Fe6CoRh (space group No. 123) by r2SCAN+SOC => Co orbital magnetic moment (spin quantization axis along c) 0.069 μB, orbital moment of Co for a-axis magnetisation 0.069 μB
Sc3ZrCo4 (space group P4/mmm) by r2SCAN+SOC => Co orbital magnetic moment (spin quantization axis along c) 0.039 μB, orbital moment of Co for a-axis magnetisation 0.039 μB
NiPd3 (space group No. 194) by r2SCAN+SOC => Ni orbital magnetic moment (spin quantization axis along c) 0.075 μB, orbital moment of Ni for a-axis magnetisation 0.074 μB, orbital moment of Pd for a-axis magnetisation 0.030 μB
CrMn2Ir (space group No. 123) by r2SCAN+SOC => Cr orbital magnetic moment (spin quantization axis along c) 0.013 μB, Cr orbital moment for magnetization along [110] -0.007 μB